First-principles data

Q: What does HSE06 with spin–orbit coupling give for negative charge carriers (e⁻) in SrTiN2 in P4/nmm?
A: The thermoelectric power at 600 K and a carrier density of 1e+18 cm⁻³ is -528 μV K⁻¹, the thermoelectric power at 600 K and a carrier density of 1e+19 cm⁻³ is -330 μV K⁻¹ and the thermoelectric power at 600 K and a carrier density of 1e+20 cm⁻³ is -136 μV K⁻¹.